DFT results

r²SCAN+U run on Mo2ZnO4 in P1, #1 finished: effective hole mass at 5 degrees from the direction perpendicular to the a–c plane = 5.4 mₑ, hole effective mass at 5° from the a axis = 6.9 mₑ, hole effective mass at 2 degrees from the direction perpendicular to the ab plane = 41 mₑ
r²SCAN+rVV10 run on Ba2SeF2 in I4/mmm, #139 finished: rms vibrational amplitude of barium in the c direction at 298 K = 0.099 Å, rms thermal displacement of Ba atoms normal to the c axis at 298 K = 0.101 Å, rms vibrational amplitude of selenium in the c direction at 298 K = 0.119 Å, rms thermal displacement of Se atoms normal to the c axis at 298 K = 0.103 Å, rms vibrational amplitude of fluorine in the c direction at 298 K = 0.116 Å, rms thermal displacement of F atoms normal to the c axis at 298 K = 0.111 Å
r²SCAN run on La3PdAg2 in Cmmm finished: 4d orbital population per Ag atom (occupied states) = 9.7, barycentre of the filled part of the Ag 4d band referenced to the Fermi energy = -5.03 eV
r²SCAN run on Ni2HgSe3 in P-3m1, #164 finished: formation energy from the elements = -0.34 eV atom⁻¹
r²SCAN+rVV10 run on HI3O8 in P2_1/c, #14 finished: closest H–O contact distance = 1.00 Å, closest I–O contact distance = 1.79 Å
r²SCAN run on ordered BeZnS0.5Te1.5 in R3m, #160 finished: compression modulus = 59 GPa
r²SCAN+rVV10 shifted to the HSE06 gap run on Na2PbThSe4 in P2/m finished: refractive index n for 589 nm light polarised nearly normal to the b–c plane = 2.64, RI at 589 nm (along b) = 2.89, n (λ = 589 nm, E at 3° to c) = 2.95
r²SCAN run on Sr2H3Cl in P-3m1, #164 finished: energy above the ground-state hull = 17 meV atom⁻¹, cohesive energy E_c = 3.21 eV atom⁻¹, density = 3.49 g/cc